DFT results

* modified-fluorite RuO2: r2SCAN net magnetic moment μ 0.0 μB/atom
* SrCeI4 (space group C2/c): HSE06 net magnetic moment μ 0.2 μB/atom